Simulation summary

Task: estimate the r²SCAN result for cubic LaRuGa3 [Pm-3m].
Answer: imaginary part of the dielectric constant due to interband transitions at 0.5 eV 16, imaginary part of the dielectric constant due to interband transitions at 0.75 eV 20, imaginary part of the dielectric constant due to interband transitions at 1 eV 28, imaginary part of the dielectric constant due to interband transitions at 1.25 eV 20, imaginary part of the dielectric constant due to interband transitions at 1.5 eV 14 and imaginary part of the dielectric constant due to interband transitions at 2 eV 14

Task: estimate the r²SCAN result for tetragonal Ag6AuBi [P4/mmm].
Answer: imaginary part of the dielectric constant due to interband transitions at 0.5 eV 81, imaginary part of the dielectric constant due to interband transitions at 0.75 eV 64, imaginary part of the dielectric constant due to interband transitions at 1 eV 41, imaginary part of the dielectric constant due to interband transitions at 1.25 eV 23, imaginary part of the dielectric constant due to interband transitions at 1.5 eV 19 and imaginary part of the dielectric constant due to interband transitions at 2 eV 11

Q: What does r²SCAN give for tetragonal NiRhCu2 [P4mm]?
A: The imaginary part of the dielectric constant due to interband transitions at 3 eV is 12 and the imaginary part of the dielectric constant due to interband transitions at 5 eV is 5.0.

Q: What does r²SCAN give for tetragonal Y2Cu4Ge3Si [P-4m2]?
A: The imaginary part of the dielectric constant due to interband transitions at 0.5 eV is 60, the imaginary part of the dielectric constant due to interband transitions at 0.75 eV is 35, the imaginary part of the dielectric constant due to interband transitions at 1 eV is 24, the imaginary part of the dielectric constant due to interband transitions at 1.25 eV is 18, the imaginary part of the dielectric constant due to interband transitions at 1.5 eV is 19 and the imaginary part of the dielectric constant due to interband transitions at 2 eV is 18.

Q: What does r²SCAN give for tetragonal Cu4TeSe2S [I-4]?
A: The imaginary part of the dielectric constant due to interband transitions at 3 eV is 2.2 and the imaginary part of the dielectric constant due to interband transitions at 5 eV is 3.0.

Task: estimate the r²SCAN result for La2Pd3ZnSi4 [P-4m2].
Answer: imaginary part of the dielectric constant due to interband transitions at 3 eV 11 and imaginary part of the dielectric constant due to interband transitions at 5 eV 7.3

Q: What does r²SCAN give for hexagonal ZrFe6Sn6 [P6/mmm]?
A: The imaginary part of the dielectric constant due to interband transitions at 0.5 eV is 56, the imaginary part of the dielectric constant due to interband transitions at 0.75 eV is 53, the imaginary part of the dielectric constant due to interband transitions at 1 eV is 39, the imaginary part of the dielectric constant due to interband transitions at 1.25 eV is 28, the imaginary part of the dielectric constant due to interband transitions at 1.5 eV is 29 and the imaginary part of the dielectric constant due to interband transitions at 2 eV is 26.

Q: What does r²SCAN give for tetragonal Zr2VAu [P4/mmm]?
A: The imaginary part of the dielectric constant due to interband transitions at 0.5 eV is 68, the imaginary part of the dielectric constant due to interband transitions at 0.75 eV is 40, the imaginary part of the dielectric constant due to interband transitions at 1 eV is 26, the imaginary part of the dielectric constant due to interband transitions at 1.25 eV is 24, the imaginary part of the dielectric constant due to interband transitions at 1.5 eV is 22 and the imaginary part of the dielectric constant due to interband transitions at 2 eV is 22.

Q: What does r²SCAN give for La2PdAl6Si4 [R-3m]?
A: The imaginary part of the dielectric constant due to interband transitions at 0.5 eV is 19, the imaginary part of the dielectric constant due to interband transitions at 0.75 eV is 23, the imaginary part of the dielectric constant due to interband transitions at 1 eV is 23, the imaginary part of the dielectric constant due to interband transitions at 1.25 eV is 16, the imaginary part of the dielectric constant due to interband transitions at 1.5 eV is 15 and the imaginary part of the dielectric constant due to interband transitions at 2 eV is 21.

Q: What does r²SCAN give for orthorhombic RuRh5Al6 [Immm]?
A: The imaginary part of the dielectric constant due to interband transitions at 3 eV is 12 and the imaginary part of the dielectric constant due to interband transitions at 5 eV is 5.1.

Task: estimate the r²SCAN result for CuAl2-type dimolybdenum boride.
Answer: imaginary part of the dielectric constant due to interband transitions at 3 eV 22 and imaginary part of the dielectric constant due to interband transitions at 5 eV 15

Task: estimate the r²SCAN result for monoclinic Zr2W2C3 [C2/m].
Answer: imaginary part of the dielectric constant due to interband transitions at 3 eV 16 and imaginary part of the dielectric constant due to interband transitions at 5 eV 10

Task: estimate the r²SCAN result for orthorhombic Sr2MgZn3 [Imm2].
Answer: imaginary part of the dielectric constant due to interband transitions at 3 eV 3.8 and imaginary part of the dielectric constant due to interband transitions at 5 eV 3.0

Q: What does r²SCAN give for MoIr5 [P-62m]?
A: The imaginary part of the dielectric constant due to interband transitions at 3 eV is 26 and the imaginary part of the dielectric constant due to interband transitions at 5 eV is 11.

Q: What does r²SCAN give for monoclinic La3Rh4Al2 [C2/m]?
A: The imaginary part of the dielectric constant due to interband transitions at 0.5 eV is 70, the imaginary part of the dielectric constant due to interband transitions at 0.75 eV is 46, the imaginary part of the dielectric constant due to interband transitions at 1 eV is 33, the imaginary part of the dielectric constant due to interband transitions at 1.25 eV is 26, the imaginary part of the dielectric constant due to interband transitions at 1.5 eV is 23 and the imaginary part of the dielectric constant due to interband transitions at 2 eV is 20.

Task: estimate the r2SCAN+rVV10 result for rhombohedral SrCaPdZn [R3m].
Answer: imaginary part of the dielectric constant due to interband transitions at 3 eV 3.1 and imaginary part of the dielectric constant due to interband transitions at 5 eV 2.5

Q: What does r²SCAN give for orthorhombic Ca2Ga3Ge [Pmm2]?
A: The imaginary part of the dielectric constant due to interband transitions at 3 eV is 12 and the imaginary part of the dielectric constant due to interband transitions at 5 eV is 7.4.

Q: What does r²SCAN give for tetragonal SrAgSi [I-4m2]?
A: The imaginary part of the dielectric constant due to interband transitions at 0.5 eV is 70, the imaginary part of the dielectric constant due to interband transitions at 0.75 eV is 44, the imaginary part of the dielectric constant due to interband transitions at 1 eV is 18, the imaginary part of the dielectric constant due to interband transitions at 1.25 eV is 13, the imaginary part of the dielectric constant due to interband transitions at 1.5 eV is 11 and the imaginary part of the dielectric constant due to interband transitions at 2 eV is 14.

Q: What does r²SCAN give for tetragonal Sr2Ni4Sb3As [P-4m2]?
A: The imaginary part of the dielectric constant due to interband transitions at 3 eV is 6.9 and the imaginary part of the dielectric constant due to interband transitions at 5 eV is 6.9.

Q: What does r²SCAN give for orthorhombic Zr4SiN2 [Cmcm]?
A: The imaginary part of the dielectric constant due to interband transitions at 0.5 eV is 46, the imaginary part of the dielectric constant due to interband transitions at 0.75 eV is 49, the imaginary part of the dielectric constant due to interband transitions at 1 eV is 41, the imaginary part of the dielectric constant due to interband transitions at 1.25 eV is 28, the imaginary part of the dielectric constant due to interband transitions at 1.5 eV is 25 and the imaginary part of the dielectric constant due to interband transitions at 2 eV is 19.

Task: estimate the r²SCAN result for orthorhombic strontium monosilicide [Pnma].
Answer: imaginary part of the dielectric constant due to interband transitions at 3 eV 15 and imaginary part of the dielectric constant due to interband transitions at 5 eV 6.6

Task: estimate the r²SCAN result for hexagonal Mn2Ni3Si [P63/mmc].
Answer: imaginary part of the dielectric constant due to interband transitions at 3 eV 14 and imaginary part of the dielectric constant due to interband transitions at 5 eV 6.3

Q: What does r²SCAN give for tetragonal Co8Al [I4/mmm]?
A: The imaginary part of the dielectric constant due to interband transitions at 3 eV is 14 and the imaginary part of the dielectric constant due to interband transitions at 5 eV is 4.9.

Q: What does r²SCAN give for ScCuGe [P-62m]?
A: The imaginary part of the dielectric constant due to interband transitions at 3 eV is 17 and the imaginary part of the dielectric constant due to interband transitions at 5 eV is 11.